Simulation summary

| formula | space group | functional | unit cell volume (8 atoms) [Å³] | volume per atom [Å³] |
|---|---|---|---|---|
| GeNa$_2$PuSe$_4$ | P2/m | r2SCAN+rVV10 | 197.7 | 24.71 |